DFT results

We ran r2SCAN meta-GGA on Ni6ZnSn (space group P-6m2) and found that its volume of the conventional unit cell is 94.88 Å³, its number of atoms in the cell is 8 and its volume per atom is 11.86 Å³. When SrNiAuP (space group P4/nmm) is calculated with r2SCAN meta-GGA, the cell volume is 159.8 Å³ and the number of formula units Z is 2. When the potassium gadolinium cobalt oxide KGdCo₂O₆ (space group P4/mmm) is calculated with DFT (PBEsol), the volume of the conventional unit cell (Z = 1) is 104.8 Å³. When CoPtNi2GeSi (space group P4mm) is calculated with MACE-MPA-0 (machine-learned potential), the cell volume is 75.33 Å³, the number of formula units Z is 1 and the volume per atom is 12.55 Å³. We ran DFT (PBEsol) on the zirconium niobium carbide Zr₄NbC₅ (space group I4/m) and found that its unit-cell volume (Z = 2) is 246.7 Å³. We ran PET-OMat-S (machine-learned potential) on intermetallic Al₃Cu (space group Pm3̄m) and found that its cell volume V (4 atoms) is 60.16 Å³ and its volume per atom is 15.04 Å³. When SnCu₂GeP₄ (space group I4̄) is calculated with r2SCAN meta-GGA, the unit-cell volume (16 atoms) is 316.2 Å³. We ran DFT (PBEsol) on intermetallic MnFeIrNi₅ (space group Pmm2) and found that its unit cell volume (Z = 1) is 89.71 Å³. We ran r²SCAN+D3(BJ) on InBi₂SbTe₆ (space group Cm) and found that its unit cell volume is 672.6 Å³ and its number of formula units Z is 2. When MoWS₂Te₂ (space group P6̄m2) is calculated with DFT-LDA, the cell volume V (6 atoms) is 122.4 Å³. We ran MS1 on MgSnF₆ (magnesium hexafluorostannate) (space group Fm3̄m) and found that its unit cell volume (32 atoms) is 494.7 Å³. We ran r2SCAN meta-GGA on intermetallic Mg₃RuNi₂In₃ (space group P6̄2m) and found that its unit cell volume is 154.0 Å³ and its number of atoms in the cell is 9. We ran r²SCAN+rVV10 on MgZn3As4 (space group P21) and found that its volume of the unit cell (16 atoms) is 316.8 Å³ and its volume per atom is 19.80 Å³. We ran DFT (PBEsol) on the indium gallium antimonide In₂Ga₃Sb₅ (space group R3m) and found that its unit cell volume (hexagonal axes) is 929.9 Å³ and its number of formula units Z is 3. When intermetallic AuZn₂Ga (space group R3m) is calculated with HSE06 hybrid DFT, the unit cell volume (hexagonal axes) is 213.5 Å³, the number of formula units Z is 3 and the volume per atom is 17.79 Å³. When Hg8SeS3Te4 (space group C2) is calculated with DFT (PBEsol), the unit cell volume is 967.2 Å³ and the number of formula units Z is 2. We ran r²SCAN+D3 on HoN (space group Fm-3m) and found that its cell volume is 113.0 Å³ and its number of formula units Z is 4. We ran DFT (PBEsol) on the vanadium molybdenum nitride VMoN₂ (space group P3̄m1) and found that its unit cell volume is 36.49 Å³, its number of atoms in the cell is 4 and its volume per atom is 9.123 Å³. We ran MACE-MPA-0 (machine-learned potential) on the vanadium platinum carbide V₅PtC₂ (space group Immm) and found that its cell volume is 184.5 Å³ and its number of atoms in the cell is 16. When the hafnium nitride Hf₄N₅ (space group I4/m) is calculated with r2SCAN meta-GGA, the unit cell volume is 225.9 Å³ and the number of atoms in the cell is 18. When intermetallic YPd₂Be₃ (space group P6/mmm) is calculated with r2SCAN meta-GGA, the conventional cell volume is 85.44 Å³ and the number of formula units Z is 1. We ran CHGNet 0.3.0+D3(BJ) (machine-learned potential) on the indium aluminum sulfide In₃AlS₆ (space group Cm) and found that its volume of the conventional unit cell is 439.7 Å³ and its number of formula units Z is 2. We ran r2SCAN meta-GGA on TaC (tantalum carbide) (space group P6₃/mmc) and found that its cell volume is 52.32 Å³ and its number of formula units Z is 2. When the holmium nickel silicide HoNiSi (space group Pnma) is calculated with DFT (PBE), the unit-cell volume (Z = 4) is 202.8 Å³.